h-MgO in P63/mmc | MACE-MPA-0 (machine-learned potential) | unit cell volume: 44.95 Å³ | number of formula units Z: 2
tetragonal MgLuNO in P4/mmm | LDA | unit cell volume (Z = 1): 45.68 Å³
monoclinic Mn3FeAsP3 in Pm | r2SCAN | unit cell volume (Z = 1): 103.1 Å³ | volume per atom: 12.89 Å³
rhombohedral GaF3 in R-3c | SevenNet-0 (machine-learned potential) | unit cell volume (hexagonal axes, 24 atoms): 301.1 Å³ | volume per atom: 12.54 Å³
triclinic ZnGa3AsTe4 in P1 | r2SCAN | unit cell volume: 259.7 Å³ | number of formula units Z: 1
orthorhombic Ba7NiIn2 in Imm2 | r2SCAN | unit cell volume (Z = 4): 1979 Å³
monoclinic ordered W0.75Mo0.25N in Pm | r2SCAN+SOC | unit cell volume (8 atoms): 93.48 Å³
Ga8Se3S5 in Cm | PET-OMat-S+D3(BJ) (machine-learned potential) | unit cell volume: 725.2 Å³ | number of formula units Z: 2 | volume per atom: 22.66 Å³